Computed values

r2SCAN run on La2YZnS5 (Cmc21, orthorhombic) finished: ρλ product along the least favorable axis = 244 ×10⁻¹⁶ Ω m²
r2SCAN+U+rVV10 shifted to the HSE06 gap run on PbMnVCl6 (P-31c, trigonal) finished: long-wavelength refractive index = 1.94, ion-clamped dielectric constant = 3.76, refractive index at 589 nm = 2.00, zero-frequency electronic birefringence Δn(0) = 0.001, double refraction for 589 nm light = 0.005, Abbe's number = 22
GW (G₀W₀@r2SCAN) run on Ag3NSeO3 (R3c, rhombohedral) finished: calculated band-gap energy = 2.10 eV
vdW-DF2 run on Sc3Mn2PdGe3 (Amm2) (remark: not the ground state) finished: N(E) within ~0.2 eV of EF = 0.702 states/eV per atom, near-EF spin polarization = -28.36 %, maximum site-projected spin moment = 1.910 Bohr magnetons
HSE06 run on trigonal lithium hexafluorozirconate finished: calculated band-gap energy = 9.04 eV
PBEsol run on Li2TlPO4 (I-42m) finished: lowest q = 0 optical phonon frequency ν_opt (minus sign if imaginary) = 67.45 cm⁻¹, ⟨ε∞⟩ = 3.747, mean long-wavelength refractive index = 1.936, birefringence Δn (ne − no) = -0.018
r2SCAN+rVV10 run on Sc3ZrO (021) (Cm, monoclinic) finished: E_surf = 1.66 J/m2
r2SCAN run on celestite (strontium sulfate), (100) slab, O-terminated, with S, 2 O and Sr beneath finished: energy of occupied surface states above the valence band maximum = 1.37 eV, unoccupied surface-state depth (Ec − Ess) = 0.34 eV, mean of the two principal surface stresses (tension positive) = 0.6 N/m